First-principles data

Task: estimate the PET-OMat-S (machine-learned potential) result for a (10-10) slab of Ca2Pd3Sb (P63/mmc) (4.8 Å film).
Answer: surface energy 0.86 J/m²

Q: What does r2SCAN give for RuSeS (Fdd2)?
A: The shear modulus is 99.8 GPa, the Young's modulus is 245 GPa, the Poisson ratio is 0.23, the density is 6.94 g/cm³, the hydrostatic bulk modulus is 150 GPa and the universal anisotropy index is 0.49.

Q: What does r2SCAN give for KPr(SeO4)2 (P21/c) (remark: 4f levels left out)?
A: The energy above hull is 0.0 meV/atom and the density is 4.30 g/cm³.

Task: estimate the PBEsol+U result for LiLu2FeO6 (R-3) (spins parallel).
Answer: net magnetic moment 0.30 μB per atom

Q: What does r2SCAN+rVV10 give for C14H15N5S2 (P-1)?
A: The energy above hull is 237 meV/atom, the cohesive energy is 4.79 eV/atom and the density is 1.46 g/cm³.

Q: What does r2SCAN+rVV10 give for Rb3BrF2 (Immm)?
A: The calculated band gap is 5.05 eV.

Task: estimate the r2SCAN result for Y2PtSn2 (C2/m).
Answer: plasma frequency 2.65 eV, rms Fermi velocity 3.50 ×10⁵ m/s, resistivity times mean free path 27.7 ×10⁻¹⁶ Ω m², lowest plasma frequency 2.19 eV, highest plasma frequency 3.00 eV and resistivity times mean free path along best axis 23.8 ×10⁻¹⁶ Ω m²

Q: What does HSE06 give for KNaPaCl6 (P-31c)?
A: The calculated band gap is 3.48 eV.